## B20 MnSi [P213]
v2-sregTM results
total magnetic moment: 1.01 μB per formula unit

## tetragonal Ba$_4$U$_3$S$_{10}$ [I4/mmm]
r²SCAN+rVV10 results
total spin moment per formula unit: 0.00 μB

## monoclinic V$_4$GeSn$_3$ [P2/m]
r2SCAN results
remark: doubtful; another spin order may be lower
net magnetic moment per f.u.: 0.68 μB

## hexagonal Sc$_8$CoAl$_3$ [P6$_3$mc]
r2SCAN results
total magnetic moment per formula unit: 0.00 μB